First-principles data

We ran HSE on PtCuLa4Ba2O10 (space group Cmmm) and found that its unit-cell volume (Z = 2) is 555.1 Å³ and its volume per atom is 15.42 Å³.
We ran rev-vdW-DF2 on ordered W0.5Mo0.5S3 (space group Amm2) and found that its unit cell volume (16 atoms) is 338.9 Å³.
When LiLuO2 (space group Fd-3m) is calculated with r²SCAN, the cell volume is 759.7 Å³ and the number of formula units Z is 16.
When AlGaBSb3 (space group Cm) is calculated with GGA-PBEsol, the cell volume (12 atoms) is 297.2 Å³.
When Ca2Sb3AsP2 (space group P1) is calculated with r²SCAN, the unit cell volume is 214.2 Å³, the number of atoms in the cell is 8 and the volume per atom is 26.78 Å³.
When NbTaO5 (space group P2/m) is calculated with MACE-MPA-0 (machine-learned potential), the volume of the conventional unit cell (Z = 2) is 245.1 Å³.
When Hg7Se5Te2 (space group R3m) is calculated with MACE-MPA-0 (machine-learned potential), the conventional cell volume (hexagonal axes) is 1379 Å³ and the number of formula units Z is 3.
When Rb2TeS2 (space group Cmc21) is calculated with HISS, the volume of the unit cell is 659.5 Å³ and the number of formula units Z is 4.
We ran LDA on TiZrSi2 (space group Cmmm) and found that its conventional cell volume is 124.6 Å³ and its number of formula units Z is 2.
When MgAg3 (space group I4/mmm) is calculated with PET-OMat-S (machine-learned potential), the volume of the unit cell (8 atoms) is 143.5 Å³ and the volume per atom is 17.94 Å³.
When TeClF5 (space group P1) is calculated with r2SCAN+rVV10, the volume of the unit cell (Z = 1) is 117.9 Å³.
We ran r2SCAN+D4 on Ge2Te (space group Cmcm) and found that its cell volume V (Z = 4) is 336.2 Å³.